{"compound": "α-Ti", "system": "-1% [0001] uniaxial strain", "method": "PBEsol+DMFT", "Sommerfeld parameter γ [mJ/(mol K²)]": 2.586, "measured": "unstrained Ti (hex, P63/mmc): Sommerfeld coefficient = 3.5 mJ/(mol K²)"}
{"compound": "BaCo2Si2O7", "space_group": "C2/c", "method": "r2SCAN+U", "vib. entropy (50 K) [J/(mol K)]": 22, "vib. entropy (100 K) [J/(mol K)]": 70, "vib. entropy (200 K) [J/(mol K)]": 161, "vib. entropy (298 K) [J/(mol K)]": 236, "vib. entropy (600 K) [J/(mol K)]": 407, "vib. entropy (1000 K) [J/(mol K)]": 548}
{"compound": "K3PO4", "space_group": "Pnma", "method": "DFT (r2SCAN)", "vib. entropy (50 K) [J/(mol K)]": 20.8, "vib. entropy (100 K) [J/(mol K)]": 69.6, "vib. entropy (200 K) [J/(mol K)]": 147.2, "vib. entropy (298 K) [J/(mol K)]": 204.0, "vib. entropy (600 K) [J/(mol K)]": 322.4, "vib. entropy (1000 K) [J/(mol K)]": 417.6, "measured": "standard entropy = 50.6 cal/(mol K) (298 K)"}
{"compound": "Na3Co2SbO6", "space_group": "C2/m", "method": "r2SCAN+U", "vib. entropy (50 K) [J/(mol K)]": 8, "vib. entropy (100 K) [J/(mol K)]": 48, "vib. entropy (200 K) [J/(mol K)]": 148, "vib. entropy (298 K) [J/(mol K)]": 235, "vib. entropy (600 K) [J/(mol K)]": 421, "vib. entropy (1000 K) [J/(mol K)]": 569}
{"compound": "Ta2NbMoTe8 (tantalum niobium molybdenum telluride)", "space_group": "Imm2", "method": "r2SCAN+rVV10", "convex hull distance ΔE_hull [meV per atom]": 24, "cohesive energy of the solid [eV per atom]": 4.53, "electronic DOS g(E_F) [per eV per atom]": 0.21, "Sommerfeld constant without mass enhancement [mJ/(mol K²)]": 6.0, "ρ_calc [g/cm3]": 8.04, "DFT+SOC formation energy [eV per atom]": -0.400}
{"compound": "Ti3Zn2Al2 intermetallic", "space_group": "Cmmm", "method": "DFT (r2SCAN)", "convex hull distance ΔE_hull [meV per atom]": 13, "cohesive energy of the solid [eV per atom]": 3.82, "electronic DOS g(E_F) [per eV per atom]": 0.52, "Sommerfeld constant without mass enhancement [mJ/(mol K²)]": 8.61, "ρ_calc [g/cm3]": 5.01}
{"compound": "Zr2Ta3Si4 (zirconium tantalum silicide)", "space_group": "P21/c", "method": "DFT (r2SCAN)", "convex hull distance ΔE_hull [meV per atom]": 0.0, "cohesive energy of the solid [eV per atom]": 6.86, "electronic DOS g(E_F) [per eV per atom]": 0.30, "Sommerfeld constant without mass enhancement [mJ/(mol K²)]": 6.30, "ρ_calc [g/cm3]": 9.36, "DFT+SOC formation energy [eV per atom]": -0.867}
{"compound": "FePd3Al4 intermetallic", "space_group": "P4/mmm", "method": "PBEsol+DMFT", "Sommerfeld parameter γ [mJ/(mol K²)]": 7.200}